{"formula": "monoclinic BrEu2I3", "sg": "P21/m, #11", "xc": "r2SCAN+rVV10", "unit cell volume [Å³]": 413.3, "number of formula units Z": 2}
{"formula": "triclinic As2Ba5C", "sg": "P1, #1", "xc": "DFT-r2SCAN", "unit cell volume [Å³]": 2556, "number of formula units Z": 8, "volume per atom [Å³]": 39.94}
{"formula": "hexagonal AuGeY", "sg": "P63mc, #186", "xc": "DFT-r2SCAN", "unit cell volume [Å³]": 125.5, "number of atoms in the cell": 6, "volume per atom [Å³]": 20.91}
{"formula": "B1 AlN", "xc": "DFT-r2SCAN", "unit cell volume [Å³]": 65.84, "number of formula units Z": 4}
{"formula": "hexagonal Cr2MoN4V", "sg": "P-6m2, #187", "xc": "DFT-PBEsol", "unit cell volume (Z = 1) [Å³]": 68.19}
{"formula": "Hf2TiIrO8", "sg": "C2/m", "xc": "DFT-PBEsol", "unit cell volume (24 atoms) [Å³]": 276.0}
{"formula": "orthorhombic AlGa4N4P", "sg": "Imm2, #44", "xc": "DFT-PBEsol", "unit cell volume [Å³]": 253.8, "number of formula units Z": 2, "volume per atom [Å³]": 12.69}
{"formula": "HgAsP", "sg": "P3m1", "xc": "r2SCAN+D3(BJ)", "unit cell volume (3 atoms) [Å³]": 74.94}
{"formula": "trigonal AsKNaRb", "sg": "P-3m1, #164", "xc": "r2SCAN+rVV10", "unit cell volume [Å³]": 266.7, "number of formula units Z": 2}
{"formula": "Ti2GaN", "sg": "R3m", "xc": "DFT-HSE06", "unit cell volume (hexagonal axes) [Å³]": 153.4, "number of atoms in the cell": 12}
{"formula": "monoclinic Ni3Sb2Sn2", "sg": "C2/m, #12", "xc": "DFT-PBEsol", "unit cell volume (14 atoms) [Å³]": 249.0}
{"formula": "monoclinic Co2FeNb2O8", "sg": "C2/c, #15", "xc": "PBE+U", "unit cell volume [Å³]": 610.0, "number of formula units Z": 4}
{"formula": "trigonal Ba2SnTl3", "sg": "P3m1, #156", "xc": "DFT-r2SCAN", "unit cell volume [Å³]": 218.0, "number of formula units Z": 1}
{"formula": "Cs4CrCl6", "sg": "P4/mnc", "xc": "r2SCAN+U+rVV10", "unit cell volume [Å³]": 770.9, "number of formula units Z": 2}
{"formula": "hexagonal FeHf5Sb3", "sg": "P-62m, #189", "xc": "DFT-r2SCAN", "unit cell volume (Z = 2) [Å³]": 363.4, "volume per atom [Å³]": 20.19}
{"formula": "orthorhombic S4TeZn5", "sg": "Imm2, #44", "xc": "PET-OMAD-S+D3(BJ) (machine-learned potential)", "unit cell volume [Å³]": 402.4, "number of formula units Z": 2}
{"formula": "Ca2Zn2HfN4", "sg": "R-3m", "xc": "DFT-r2SCAN", "unit cell volume (hexagonal axes, Z = 3) [Å³]": 339.1}
{"formula": "Mg2AlGa3O8", "sg": "Cm", "xc": "DFT-PBEsol", "unit cell volume [Å³]": 282.5, "number of formula units Z": 2}
{"formula": "MgZrCu4", "sg": "F-43m", "xc": "r2SCAN+rVV10", "unit cell volume [Å³]": 340.1, "number of formula units Z": 4}
{"formula": "tetragonal MgS2Sr", "sg": "P4/mmm, #123", "xc": "DFT (LDA)", "unit cell volume [Å³]": 89.01, "number of formula units Z": 1}
{"formula": "rhombohedral As7GaIn6", "sg": "R3m, #160", "xc": "PET-MAD-S 1.6 (machine-learned potential)", "unit cell volume (hexagonal axes, Z = 3) [Å³]": 1160}
{"formula": "6H-SZn", "xc": "MACE-MPA-0 (machine-learned potential)", "unit cell volume [Å³]": 242.7, "number of atoms in the cell": 12, "volume per atom [Å³]": 20.23}
{"formula": "monoclinic Br5CsHg2", "sg": "P21/m, #11", "xc": "r2SCAN+rVV10", "unit cell volume (16 atoms) [Å³]": 539.4}
{"formula": "tetragonal Se5V2", "sg": "I4/mmm, #139", "xc": "PET-MAD-S 1.6 (machine-learned potential)", "unit cell volume (14 atoms) [Å³]": 476.5, "volume per atom [Å³]": 34.04}